In3Se2S in Cm
functional: PET-MAD-S 1.6+D3(BJ) (machine-learned potential)
cell volume V: 679.5 Å³
number of formula units Z: 4

Au2TiMoO6 in P4/mmm
functional: CHGNet 0.3.0 (machine-learned potential)
cell volume V: 123.5 Å³
number of atoms in the cell: 10
volume per atom: 12.35 Å³

Ca2ZrS2Se2 in I4/mmm
functional: PET-MAD-S 1.6 (machine-learned potential)
cell volume V: 363.1 Å³
number of formula units Z: 2

HfAl2Si in I-4m2
functional: OFR2
cell volume V: 127.3 Å³
number of formula units Z: 2

Mn2Fe3Al4 in I4/mmm
functional: r2SCAN
cell volume V (18 atoms): 232.9 Å³

PuBr3 in P63/m
functional: PBEsol
cell volume V: 224.7 Å³
number of atoms in the cell: 8

In4AlAsSb4 in P4mm
functional: LDA
cell volume V: 262.9 Å³
number of formula units Z: 1
volume per atom: 26.29 Å³

GdAg9Au17 in Cm
functional: r2SCAN
cell volume V: 962.3 Å³
number of atoms in the cell: 54
volume per atom: 17.82 Å³

Mg5CdO6 in C2/m
functional: MACE-MPA-0 (machine-learned potential)
cell volume V: 248.4 Å³
number of formula units Z: 2

YFe2SiB in I4mm
functional: r2SCAN
cell volume V: 133.1 Å³
number of atoms in the cell: 10

LiAgNb2O6 in R3
functional: LDA
cell volume V (hexagonal axes): 334.8 Å³
number of atoms in the cell: 30

AgSb in P21/m
functional: r2SCAN
cell volume V: 89.82 Å³
number of atoms in the cell: 4

AgNiSb2 in P-3m1
functional: PBE
cell volume V (Z = 1): 84.35 Å³
volume per atom: 21.09 Å³

MgIn2SnO6 in R3
functional: LDA
cell volume V (hexagonal axes, Z = 3): 348.3 Å³

MoTe2 in P63mc
functional: LDA
cell volume V: 140.0 Å³
number of atoms in the cell: 6

Zr5Rh4Co in P4/mmm
functional: PET-OMat-S (machine-learned potential)
cell volume V: 175.1 Å³
number of formula units Z: 1

SbTe5 in P2/m
functional: OFR2
cell volume V: 191.0 Å³
number of formula units Z: 1

Co2Ge3Si in Aem2
functional: r2SCAN
cell volume V: 327.1 Å³
number of formula units Z: 4
volume per atom: 13.63 Å³

Lu3Mg2GaGe2O12 in I41/a
functional: r2SCAN
cell volume V: 1829 Å³
number of formula units Z: 8

BaCaMn2O6 in P4/mmm
functional: PBE
remark: not the ground state
cell volume V: 115.5 Å³
number of formula units Z: 1
volume per atom: 11.55 Å³

TiTaMo6 in Amm2
functional: SevenNet-0 (machine-learned potential)
cell volume V: 259.1 Å³
number of atoms in the cell: 16

wurtzite indium antimonide
functional: r2SCAN
cell volume V (4 atoms): 140.9 Å³

MnPb4 in Im-3m
functional: r2SCAN
cell volume V (10 atoms): 299.4 Å³

IrRhSn4 in P4/mmm
functional: r2SCAN
cell volume V: 128.4 Å³
number of atoms in the cell: 6
volume per atom: 21.40 Å³

cubic perovskite potassium trichlorostannate
functional: r²SCAN+rVV10
cell volume V (Z = 1): 165.5 Å³

CaPb4Se5 in I4/m
functional: PET-OMat-S (machine-learned potential)
cell volume V (20 atoms): 587.8 Å³

RbAu3Si in R3m
functional: r2SCAN
cell volume V (hexagonal axes): 351.6 Å³
number of formula units Z: 3

Al2BiSbO8 in Immm
functional: HSE12
cell volume V (24 atoms): 251.4 Å³
volume per atom: 10.47 Å³

V2NiPt3 in Pmm2
functional: r2SCAN
cell volume V: 82.14 Å³
number of atoms in the cell: 6

Mn2Rh2CoIrSi2 in P-4m2
functional: r2SCAN
cell volume V (8 atoms): 101.9 Å³

LaCrO4 (lanthanum chromate(V)) in P21/c
functional: r²SCAN+rVV10
cell volume V: 325.0 Å³
number of atoms in the cell: 24

CdCl2-type nickel(II) iodide in R-3m
functional: MS2
cell volume V (hexagonal axes, Z = 3): 278.9 Å³
volume per atom: 30.99 Å³